Simulation summary

Formula & Symmetry & Theory & Bulk elastic modulus [GPa] \\
\hline
triclinic Ba$_3$Sb$_2$O$_6$ & P$\bar{1}$ & DFT (r2SCAN) & 45 \\